Calculated properties

crystal & space group & functional & result \\
\hline
Na$_2$PuGeS$_4$ & P2/m & r²SCAN & electron mass (along a) 22 m_e; electron mass (along b) 37 m_e; electron mass (normal to the ab plane) 42 m_e \\
C$_{30}$H$_{36}$N$_2$O$_2$ & P$\bar{1}$ & r2SCAN+rVV10 & electron mass (at 7° from the normal to the ac plane) 2.1 m_e; electron mass (at 6° from a) 3.1 m_e \\
C$_{16}$H$_{36}$N$_4$NiO$_4$P$_2$S$_4$ & P$\bar{1}$ & r2SCAN+rVV10 & electron mass (along b) 1.8 m_e \\
lanthanum yttrium scandium selenide (La$_2$YScSe$_6$) & P2$_1$/c & r2SCAN+rVV10 & electron mass (along b) 1.0 m_e; electron mass (at 12° from the normal to the ab plane) 2.0 m_e; electron mass (at 12° from a) 3.4 m_e \\
BiMgMnO6 & P-1 & r²SCAN & electron mass (at 11° from c) 0.87 m_e; electron mass (at 12° from a) 3.1 m_e; electron mass (at 12° from the normal to the ac plane) 4.6 m_e \\
CeSbBr6 & C2/m & r2SCAN+rVV10 & electron mass (along [10−1]) 1.5 m_e; electron mass (along [101]) 13 m_e \\
FrAgPaS3 & Cmcm & r2SCAN+rVV10 & electron mass (along a) 4.1 m_e; electron mass (along c) 11 m_e; electron mass (along b) 29 m_e \\
C15H8FNO2 & P-1 & r2SCAN+rVV10 & electron mass (at 17° from b) 2.2 m_e; electron mass (at 16° from the normal to the bc plane) 5.2 m_e; electron mass (at 10° from the normal to the ab plane) 17 m_e \\
α-Na$_2$NpO$_4$ & - & r²SCAN & electron mass (along c) 2.0 m_e \\
C$_{15}$H$_{13}$ClN$_4$O & P$\bar{1}$ & r2SCAN+rVV10 & electron mass (at 15° from a) 27 m_e; electron mass (at 15° from c) 46 m_e \\
cesium promethium protactinium selenide (Cs$_2$Pm$_2$PaSe$_6$) & C2/m & r2SCAN+rVV10 & electron mass (at 16° from the normal to the bc plane) 1.1 m_e; electron mass (along b) 1.3 m_e; electron mass (at 16° from c) 1.8 m_e \\
NaBi$_2$SbO$_6$ & R3 & r²SCAN & electron mass (in the ab plane) 1.9 m_e; electron mass (along c) 0.86 m_e \\
Ca$_3$CuNi$_2$(PO$_4$)$_4$ & C2/c & r2SCAN+U & electron mass (along b) 43 m_e \\
rubidium nickel sulfide (Rb$_2$NiS$_2$) & Immm & r2SCAN+rVV10 & electron mass (along a) 0.62 m_e; electron mass (along b) 1.2 m_e; electron mass (along c) 15 m_e \\
calcium vanadium oxide (CaV$_5$O$_7$) & P2$_1$/m & r2SCAN+U & electron mass (along [10−1]) 1.7 m_e; electron mass (along b) 2.4 m_e \\
HgB$_2$C$_8$N$_8$ & P$\bar{3}$m1 & r2SCAN+rVV10 & electron mass (in the ab plane) 1.2 m_e; electron mass (along c) 2.1 m_e \\
barium magnesium sulfide (BaMgS$_2$) & P2$_1$/c & r2SCAN+rVV10 & electron mass (at 13° from [10−1]) 0.60 m_e; electron mass (at 18° from [101]) 0.91 m_e; electron mass (along b) 3.2 m_e \\
thallium silver magnesium fluoride (TlAgMgF$_6$) & P4$_2$nm & r²SCAN & electron mass (in the ab plane) 0.60 m_e; electron mass (along c) 0.59 m_e \\
RaFeO$_2$Br & Cmcm & r2SCAN+U & electron mass (along c) 0.97 m_e; electron mass (along a) 8.5 m_e \\
rubidium promethium holmium selenide (Rb$_3$PmHo$_2$Se$_6$) & C2/m & r2SCAN+rVV10 & electron mass (along b) 0.46 m_e; electron mass (along a) 0.46 m_e; electron mass (normal to the ab plane) 0.69 m_e \\
C$_5$H$_5$CoN$_7$O$_2$ & P2$_1$/c & r2SCAN+rVV10 & electron mass (along c) 3.2 m_e; electron mass (normal to the bc plane) 33 m_e; electron mass (along b) 43 m_e \\
Sr2PrSbO6 & P21/c & r²SCAN & electron mass (at 4° from the normal to the ab plane) 0.54 m_e; electron mass (along b) 0.60 m_e; electron mass (at 4° from a) 0.68 m_e \\
TmSc$_3$(BO$_3$)$_4$ & P$\bar{1}$ & r²SCAN & electron mass (at 17° from [110]) 1.7 m_e; electron mass (at 16° from [1−11]) 2.0 m_e; electron mass (at 17° from [1−1−1]) 2.1 m_e \\
cesium silver cadmium fluoride (CsAgCdF$_6$) & Imma & r²SCAN & electron mass (along c) 1.1 m_e; electron mass (along a) 1.5 m_e; electron mass (along b) 7.8 m_e \\
Ac$_2$O$_2$(O$_2$) & C2/m & r²SCAN & electron mass (at 4° from [10−1]) 0.58 m_e; electron mass (along b) 0.59 m_e; electron mass (at 6° from [101]) 3.8 m_e \\
SiH$_2$Br$_2$ & Fdd2 & r2SCAN+rVV10 & electron mass (along c) 0.44 m_e; electron mass (along a) 0.67 m_e; electron mass (along b) 1.1 m_e \\
rhombohedral K$_2$Sn$_2$O$_3$ & - & r²SCAN & electron mass (in the ab plane) 0.43 m_e; electron mass (along c) 0.63 m_e \\
sodium thallium arsenide (Na$_3$TlAs$_2$) & Ibam & r2SCAN+rVV10 & electron mass (along a) 0.21 m_e; electron mass (along b) 0.22 m_e; electron mass (along c) 0.25 m_e \\
CuAl$_3$As$_2$Se$_2$ & P$\bar{4}$m2 & r²SCAN & electron mass (in the ab plane) 0.31 m_e; electron mass (along c) 2.5 m_e \\
CaAu$_2$SiTe$_4$ & I222 & r2SCAN+rVV10 & electron mass (along b) 0.33 m_e; electron mass (along c) 0.39 m_e; electron mass (along a) 0.42 m_e \\
K$_2$SiS$_3$ & C2/m & r2SCAN+rVV10 & electron mass (along b) 0.64 m_e; electron mass (at 20° from [101]) 0.65 m_e; electron mass (at 2° from [10−1]) 2.7 m_e \\
C$_4$H$_{10}$N$_2$ & P2$_1$/c & r2SCAN+rVV10 & electron mass (at 18° from the normal to the ab plane) 2.1 m_e; electron mass (at 18° from a) 2.6 m_e; electron mass (along b) 4.5 m_e \\